We ran DFT-r2SCAN on tetragonal Tl2YbP4O12 (I-4, tetragonal) and found that its cell volume is 565.8 Å³ and its number of atoms in the cell is 38.
When RbTlAg2Te2 (P-3m1) is calculated with DFT-r2SCAN, the unit cell volume (Z = 1) is 193.9 Å³ and the volume per atom is 32.32 Å³.
We ran DFT-r2SCAN on orthorhombic TiMo (Cmmm, orthorhombic) and found that its cell volume (4 atoms) is 63.24 Å³.
We ran DFT-PBE on trigonal RbMg2Sb2H (P3m1, trigonal) and found that its unit cell volume (Z = 1) is 182.8 Å³ and its volume per atom is 30.47 Å³.
When TaNi2Si2 (I4/mmm) is calculated with vdW-DF2, the unit cell volume is 137.0 Å³, the number of atoms in the cell is 10 and the volume per atom is 13.70 Å³.
When BiH3 (Pm-3m) is calculated with DFT (LDA), the cell volume V is 70.59 Å³ and the number of formula units Z is 1.
We ran MACE-MPA-0 (machine-learned potential) on monoclinic Hf4TaMo3Ge4 (Pm, monoclinic) and found that its unit cell volume is 208.0 Å³, its number of atoms in the cell is 12 and its volume per atom is 17.33 Å³.
We ran r2SCAN+rVV10 on rhombohedral NiTe2 (R-3m, rhombohedral) and found that its unit-cell volume (hexagonal axes) is 213.1 Å³ and its number of formula units Z is 3.
When monoclinic Y5GaTe5 (C2/m, monoclinic) is calculated with r2SCAN+rVV10, the cell volume is 681.1 Å³, the number of atoms in the cell is 22 and the volume per atom is 30.96 Å³.
We ran DFT-HSE06 on hexagonal TiO2 (P6222, hexagonal) and found that its unit cell volume (9 atoms) is 175.7 Å³ and its volume per atom is 19.53 Å³.
When Y2CrFe3Co2C2 (Fmmm) is calculated with PET-OMat-S (machine-learned potential), the volume of the conventional unit cell (Z = 4) is 495.2 Å³ and the volume per atom is 12.38 Å³.
When trigonal ordered Cd0.5Zn0.5S (P3m1, trigonal) is calculated with DFT-PBE, the volume of the conventional unit cell (4 atoms) is 92.16 Å³.
When orthorhombic YTi4N6 (Cmcm, orthorhombic) is calculated with DFT-r2SCAN, the volume of the conventional unit cell is 462.0 Å³, the number of formula units Z is 4 and the volume per atom is 10.50 Å³.
When monoclinic CoVF5 (C2/c, monoclinic) is calculated with PBE+U, the cell volume V (28 atoms) is 371.6 Å³ and the volume per atom is 13.27 Å³.
When monoclinic CoRuP2 (P21/m, monoclinic) is calculated with r2SCAN+rVV10, the volume of the conventional unit cell is 99.52 Å³ and the number of atoms in the cell is 8.
When tetragonal Cd4Bi2O (I4/mmm, tetragonal) is calculated with vdW-DF3-opt1, the unit cell volume is 329.1 Å³ and the number of formula units Z is 2.
When cotunnite-type SrH2 is calculated with WC, the unit cell volume (Z = 4) is 171.2 Å³.
We ran DFT-r2SCAN on monoclinic Pt2Ni5 (C2/m, monoclinic) and found that its cell volume (Z = 2) is 168.8 Å³ and its volume per atom is 12.06 Å³.
When hexagonal Cu3Sn (P63/mmc, hexagonal) is calculated with DFT-r2SCAN, the volume of the unit cell (8 atoms) is 112.8 Å³.
We ran DFT-PBEsol on hexagonal antiperovskite NaBa3N and found that its unit cell volume (10 atoms) is 412.2 Å³.
We ran DFT-r2SCAN on orthorhombic Ba2GaBi2 (Cmc21, orthorhombic) and found that its conventional cell volume (Z = 4) is 810.9 Å³.
We ran r2SCAN+D3(BJ) on 1T-TaS2 and found that its conventional cell volume is 58.03 Å³ and its number of formula units Z is 1.
When trigonal SnPBr (P3m1, trigonal) is calculated with r2SCAN+rVV10, the volume of the unit cell is 80.59 Å³ and the number of atoms in the cell is 3.
We ran DFT-PBE on cubic Be2N (Fm-3m, cubic) and found that its conventional cell volume (12 atoms) is 86.04 Å³.
When tetragonal PtAg2In (I-4m2, tetragonal) is calculated with mBEEF, the unit cell volume is 137.8 Å³ and the number of atoms in the cell is 8.
We ran MACE-MPA-0 (machine-learned potential) on PdRh (P4/mmm) and found that its unit cell volume is 29.49 Å³ and its number of formula units Z is 1.
We ran DFT-r2SCAN on rhombohedral MgPbSn (R3m, rhombohedral) and found that its cell volume (hexagonal axes, Z = 3) is 261.1 Å³ and its volume per atom is 29.01 Å³.
We ran PET-OMat-S (machine-learned potential) on cubic Na4Cl3F (Pm-3m, cubic) and found that its volume of the unit cell (Z = 1) is 168.4 Å³.
We ran DFT-PBE on rhombohedral KBiO3 (R-3, rhombohedral) and found that its volume of the conventional unit cell (hexagonal axes, Z = 6) is 537.3 Å³.
When orthorhombic V4Ni (Fmmm, orthorhombic) is calculated with DFT-PBEsol, the unit cell volume (Z = 4) is 248.7 Å³.
When orthorhombic BaAu2SnTe4 (I222, orthorhombic) is calculated with DFT-r2SCAN, the unit-cell volume (Z = 2) is 570.0 Å³ and the volume per atom is 35.63 Å³.
We ran optB86b-vdW on tetragonal scheelite BiVO4 (I41/a, tetragonal) and found that its unit cell volume (24 atoms) is 307.4 Å³ and its volume per atom is 12.81 Å³.